formula; space group; theory; constant-volume heat capacity at 50 K [J/(mol K)]; constant-volume heat capacity at 100 K [J/(mol K)]; constant-volume heat capacity at 200 K [J/(mol K)]; constant-volume heat capacity at 298 K [J/(mol K)]; constant-volume heat capacity at 600 K [J/(mol K)]; constant-volume heat capacity at 1000 K [J/(mol K)]
CdZn₇Se₈; F4̄3m, cubic; r²SCAN; 138; 270; 358; 379; 394; 397
Am₄OBr₆; P6₃mc, hexagonal; r2SCAN+rVV10; 153; 221; 255; 265; 272; 274